Calculated properties

Au₂PdF₈ (P2₁/c), (1 0 1̄) facet, F-terminated, with AuF₂ (out of AuF₃), F (out of AuF₃) and Pd beneath by r2SCAN → μ_loc (topmost Pd atoms) 0.00 μB
Sn₂Ba₃ (P4/mbm), temperature: 300 by Boltzmann equation in the hybrid HSE06 (remark: without scattering by electrons; metallic, and in good metals electrons carry most of the heat; the lattice part leaves out scattering by electrons, so may be too high) → orientationally averaged κph at T = 300 K from the BTE with HSE06 force constants 0.81 W/(m·K), lowest principal lattice thermal conductivity κ_lat at T = 300 K with the HSE06 hybrid functional 0.79 W/(m·K), HSE06 anisotropy ratio (max/min) of the lattice thermal conductivity at 300 K 1.06